DFT results

Within r2SCAN, LiRh3NbO8 (R-3m) is found to have a formation energy of -1.49 eV atom⁻¹. Within r2SCAN, CsO3P (Pnma, No. 62) is found to have a formation energy of -2.44 eV atom⁻¹. In the lab, CsO3P (phase not stated) shows a formation enthalpy of -296.7 kcal/mol (298 K). Within r²SCAN+rVV10, Cs2Sn2O3 (I213) is found to have a formation energy of -1.63 eV atom⁻¹. Within r2SCAN, Co3Ti (Fm-3m, No. 225) is found to have a formation energy of -0.15 eV atom⁻¹. Within r2SCAN, CaH6IrZn (F-43m, No. 216) is found to have a formation energy of -0.27 eV atom⁻¹. AsNbZr (I4/mmm, No. 139) was studied in r2SCAN, where its formation energy equals -0.95 eV atom⁻¹. Within r²SCAN+U, F4RbV (P4/mmm, No. 123) is found to have a formation energy of -3.19 eV atom⁻¹. Within PET-OMAD-S (machine-learned potential), CGe2Si2Sn (I-4m2, No. 119) is found to have a formation energy of 0.36 eV atom⁻¹.